DFT results

- Ta6Sr5O20 (P-1, triclinic): r2SCAN+rVV10 unit cell volume (62 atoms) 851.3 Å³, volume per atom 13.73 Å³
- Al4GaAs4Sb (Imm2, orthorhombic): GFN1-xTB (tight binding) volume of the conventional unit cell 458.4 Å³, number of formula units Z 2
- AlZn3Y2 (Cm, monoclinic): r2SCAN+SOC unit cell volume 240.5 Å³, number of formula units Z 2, volume per atom 20.04 Å³
- NiSr3Sb2O9 (P-3m1, trigonal): PBEsol cell volume (Z = 1) 189.7 Å³
- In3Ru (P4_2/mnm, tetragonal): r2SCAN unit-cell volume (Z = 4) 359.8 Å³
- CoAgCsF6 (C2/c, monoclinic): r2SCANh conventional cell volume 599.0 Å³, number of formula units Z 4
- WSi2C3 (P6_3mc, hexagonal): MACE-MPA-0 (machine-learned potential) unit cell volume (12 atoms) 134.3 Å³
- TiPdZnAl (F-43m): OFR2 unit-cell volume (16 atoms) 234.3 Å³